We ran r²SCAN on BaSr2Ca2F10 (I4/mmm) (remark: without LO-TO splitting) and found that its ω_max(Γ) is 407 1/cm.